Formula & Space group & Case & Theory & Remark & 600 K Seebeck coefficient when doped to 1e+18 carriers per cubic centimeter [uV/K] & 600 K Seebeck coefficient when doped to 1e+19 carriers per cubic centimeter [uV/K] & 600 K Seebeck coefficient when doped to 1e+20 carriers per cubic centimeter [uV/K] & 600 K Seebeck coefficient when doped to 1e+21 carriers per cubic centimeter [uV/K] \\
\hline
wurtzite AlAs & P63mc & holes & r2SCAN+SOC & - & 578 & 383 & 204 & 81 \\
chalcopyrite lithium aluminum telluride & - & free holes & HSE06+SOC & - & 586 & 391 & 220 & 90 \\
Ga2La4O9 cuspidine & - & free holes & r2SCAN+SOC & The holes are so heavy that they may hop rather than move in bands, which the calculation assumes & 823 & 625 & 426 & 228 \\
tetragonal aluminum sulfide (Al2S3) & #141 & free holes & r2SCAN+SOC & - & 682 & 483 & 284 & 75 \\